{"formula": "Al4CoGe2La2", "sg": "I4/mmm", "xc": "r²SCAN", "volume dependence of the magnetic moment, ∂ln m/∂ln V": -0.61, "K [GPa]": 83.1}